## Sr2ZnPdO5 (Cmc21), Sr on Zn's site, in equilibrium with the phases into which the crystal would decompose
r2SCAN with HSE06 band edges results
formation energy E_f of the defect with charge 0 for a Fermi level at the top of the valence band: 1.93 eV

## GaBeCuSe₃ (Cm), point defect V(Be), under the most favorable growth conditions for the defect
r2SCAN with HSE06 band edges results
remark: further charges may be stable
formation energy E_f of the defect with charge -1 for a Fermi level at the top of the valence band: 1.09 eV
formation energy E_f of the defect with charge -2 for a Fermi level at the top of the valence band: 1.41 eV

## HfI₄ (C2/c), point defect Iᵢ, under the most favorable growth conditions for the defect
r2SCAN+rVV10 with HSE06 band edges results
formation energy E_f of the defect with charge +3 for a Fermi level at the top of the valence band: 1.68 eV
formation energy E_f of the defect with charge +1 for a Fermi level at the top of the valence band: 1.33 eV
formation energy E_f of the defect with charge 0 for a Fermi level at the top of the valence band: 2.96 eV
formation energy E_f of the defect with charge -1 for a Fermi level at the top of the valence band: 4.32 eV

## enargite-type Cu₃PS₄, point defect Sᵢ, under the most favorable growth conditions for the defect
r2SCAN with HSE06 band edges results
remark: further charges may be stable
formation energy E_f of the defect with charge 0 for a Fermi level at the top of the valence band: 2.60 eV
formation energy E_f of the defect with charge -1 for a Fermi level at the top of the valence band: 4.03 eV

## MgO (Fm3̄m), point defect Feᵢ, under the most favorable growth conditions for the defect
r2SCAN with HSE06 band edges results
remark: further charges may be stable
formation energy E_f of the defect with charge +3 for a Fermi level at the top of the valence band: 0.37 eV
formation energy E_f of the defect with charge +2 for a Fermi level at the top of the valence band: 1.74 eV
formation energy E_f of the defect with charge +1 for a Fermi level at the top of the valence band: 5.21 eV
formation energy E_f of the defect with charge 0 for a Fermi level at the top of the valence band: 10.52 eV

## Ag2GeO3 (P212121), F on O's site, site 4a at 0.15 0.92 0.96, in equilibrium with the phases into which the crystal would decompose
r2SCAN with HSE06 band edges results
formation energy E_f of the defect with charge 0 for a Fermi level at the top of the valence band: 1.39 eV

## AlScO₃ perovskite, point defect Cr(Sc), under the most favorable growth conditions for the defect
r2SCAN with HSE06 band edges results
formation energy E_f of the defect with charge +3 for a Fermi level at the top of the valence band: -1.98 eV
formation energy E_f of the defect with charge +2 for a Fermi level at the top of the valence band: -1.44 eV
formation energy E_f of the defect with charge +1 for a Fermi level at the top of the valence band: -0.63 eV
formation energy E_f of the defect with charge 0 for a Fermi level at the top of the valence band: 0.96 eV
formation energy E_f of the defect with charge -1 for a Fermi level at the top of the valence band: 5.26 eV
formation energy E_f of the defect with charge -2 for a Fermi level at the top of the valence band: 11.21 eV

## chalcopyrite AlCuS₂, point defect V(Cu), under the most favorable growth conditions for the defect
r2SCAN with HSE06 band edges results
formation energy E_f of the defect with charge 0 for a Fermi level at the top of the valence band: 0.73 eV
formation energy E_f of the defect with charge -1 for a Fermi level at the top of the valence band: 0.94 eV

## alpha-Al₂O₃, point defect Ti(Al), under the most favorable growth conditions for the defect
r2SCAN with HSE06 band edges results
formation energy E_f of the defect with charge +1 for a Fermi level at the top of the valence band: -3.31 eV
formation energy E_f of the defect with charge -1 for a Fermi level at the top of the valence band: 7.55 eV
formation energy E_f of the defect with charge -2 for a Fermi level at the top of the valence band: 16.39 eV
formation energy E_f of the defect with charge -3 for a Fermi level at the top of the valence band: 24.64 eV

## Ga₂GeSe (I4̄2d), point defect F(Se), under the most favorable growth conditions for the defect
r2SCAN with HSE06 band edges results
remark: further charges may be stable
formation energy E_f of the defect with charge +1 for a Fermi level at the top of the valence band: 1.34 eV
formation energy E_f of the defect with charge 0 for a Fermi level at the top of the valence band: 1.94 eV
formation energy E_f of the defect with charge -1 for a Fermi level at the top of the valence band: 2.45 eV

## AlZnPSe (R3m), point defect V(P), under the most favorable growth conditions for the defect
r2SCAN with HSE06 band edges results
remark: further charges may be stable
formation energy E_f of the defect with charge +3 for a Fermi level at the top of the valence band: 0.36 eV
formation energy E_f of the defect with charge +2 for a Fermi level at the top of the valence band: 1.17 eV
formation energy E_f of the defect with charge +1 for a Fermi level at the top of the valence band: 1.70 eV
formation energy E_f of the defect with charge 0 for a Fermi level at the top of the valence band: 3.19 eV
formation energy E_f of the defect with charge -1 for a Fermi level at the top of the valence band: 4.86 eV
formation energy E_f of the defect with charge -2 for a Fermi level at the top of the valence band: 6.92 eV

## CsK2Ho(PO4)2 (P-3m1), Mg on Ho's site, in the growth that favours it most
r2SCAN with HSE06 band edges results
remark: further charges may be stable
formation energy E_f of the defect with charge -1 for a Fermi level at the top of the valence band: 2.59 eV

## CuAu-ordered InGaP2 (P-4m2), O on P's site, in the growth that favours it most
r2SCAN with HSE06 band edges results
remark: further charges may be stable
formation energy E_f of the defect with charge +1 for a Fermi level at the top of the valence band: 1.02 eV
formation energy E_f of the defect with charge 0 for a Fermi level at the top of the valence band: 2.08 eV
formation energy E_f of the defect with charge -1 for a Fermi level at the top of the valence band: 3.07 eV
formation energy E_f of the defect with charge -2 for a Fermi level at the top of the valence band: 5.57 eV

## MgCu₂SiS₄ (I4̄2m), point defect V(Mg), under the most favorable growth conditions for the defect
r2SCAN with HSE06 band edges results
formation energy E_f of the defect with charge +2 for a Fermi level at the top of the valence band: 3.38 eV
formation energy E_f of the defect with charge 0 for a Fermi level at the top of the valence band: 2.75 eV
formation energy E_f of the defect with charge -1 for a Fermi level at the top of the valence band: 2.84 eV
formation energy E_f of the defect with charge -2 for a Fermi level at the top of the valence band: 3.44 eV

## ZnCd₂Te₃ (Cc), point defect F(Te), 4a (0.14, 0.08, 0.38), allowed μi giving the lowest defect ΔHf
r2SCAN+rVV10 with HSE06 band edges results
formation energy E_f of the defect with charge +1 for a Fermi level at the top of the valence band: 0.69 eV
formation energy E_f of the defect with charge 0 for a Fermi level at the top of the valence band: 2.14 eV
formation energy E_f of the defect with charge -1 for a Fermi level at the top of the valence band: 2.80 eV
formation energy E_f of the defect with charge -2 for a Fermi level at the top of the valence band: 4.99 eV

## BaLa2ZnO5 (I4/mcm), La on Ba's site, in the growth that favours it most
r2SCAN with HSE06 band edges results
remark: further charges may be stable
formation energy E_f of the defect with charge +1 for a Fermi level at the top of the valence band: -2.04 eV
formation energy E_f of the defect with charge -1 for a Fermi level at the top of the valence band: 7.19 eV

## Ta₃N₅ (Cmcm), point defect Mo(Ta), 8f position, fractional coordinates 0, 0.13, 0.56, with the compound's decomposition products as reservoirs
r2SCAN with HSE06 band edges results
formation energy E_f of the defect with charge +1 for a Fermi level at the top of the valence band: -0.41 eV
formation energy E_f of the defect with charge 0 for a Fermi level at the top of the valence band: 1.37 eV
formation energy E_f of the defect with charge -1 for a Fermi level at the top of the valence band: 3.37 eV
formation energy E_f of the defect with charge -2 for a Fermi level at the top of the valence band: 5.78 eV
formation energy E_f of the defect with charge -3 for a Fermi level at the top of the valence band: 8.07 eV

## Cd₃MgO₄ (P4̄3m), point defect Cl(O), under the most favorable growth conditions for the defect
r2SCAN with HSE06 band edges results
remark: further charges may be stable
formation energy E_f of the defect with charge +1 for a Fermi level at the top of the valence band: -1.57 eV

## Zn₃Se₂S (Cc), point defect F(Se), 4a (0.38, 0.25, 0.63), allowed μi giving the lowest defect ΔHf
r2SCAN with HSE06 band edges results
formation energy E_f of the defect with charge +1 for a Fermi level at the top of the valence band: -0.23 eV
formation energy E_f of the defect with charge 0 for a Fermi level at the top of the valence band: 2.25 eV
formation energy E_f of the defect with charge -1 for a Fermi level at the top of the valence band: 3.95 eV

## CdBeGe₂P₄ (I4̄), point defect In(Cd), under the most favorable growth conditions for the defect
r2SCAN with HSE06 band edges results
remark: further charges may be stable
formation energy E_f of the defect with charge +1 for a Fermi level at the top of the valence band: -0.82 eV

## Cu₂SrO₂ (I4₁/amd), point defect Cu(Sr), under the most favorable growth conditions for the defect
r2SCAN with HSE06 band edges results
formation energy E_f of the defect with charge -1 for a Fermi level at the top of the valence band: 2.00 eV
formation energy E_f of the defect with charge -2 for a Fermi level at the top of the valence band: 5.05 eV
formation energy E_f of the defect with charge -3 for a Fermi level at the top of the valence band: 8.04 eV

## Y2OS2 (P21/c), N on O's site, in the growth that favours it most
r2SCAN with HSE06 band edges results
formation energy E_f of the defect with charge +3 for a Fermi level at the top of the valence band: 0.03 eV
formation energy E_f of the defect with charge +2 for a Fermi level at the top of the valence band: 0.24 eV
formation energy E_f of the defect with charge +1 for a Fermi level at the top of the valence band: 0.66 eV
formation energy E_f of the defect with charge -1 for a Fermi level at the top of the valence band: 2.53 eV

## CuBSe₂ (Pna2₁), point defect N(Se), 4a (0.06, 0.6, 0.66), allowed μi giving the lowest defect ΔHf
r2SCAN with HSE06 band edges results
formation energy E_f of the defect with charge 0 for a Fermi level at the top of the valence band: 3.14 eV
formation energy E_f of the defect with charge -1 for a Fermi level at the top of the valence band: 3.21 eV

## Ge-I, point defect Co(Ge), under the most favorable growth conditions for the defect
r2SCAN with HSE06 band edges results
remark: further charges may be stable
formation energy E_f of the defect with charge +1 for a Fermi level at the top of the valence band: 2.11 eV
formation energy E_f of the defect with charge 0 for a Fermi level at the top of the valence band: 1.70 eV
formation energy E_f of the defect with charge -1 for a Fermi level at the top of the valence band: 1.86 eV
formation energy E_f of the defect with charge -2 for a Fermi level at the top of the valence band: 2.63 eV
formation energy E_f of the defect with charge -3 for a Fermi level at the top of the valence band: 3.69 eV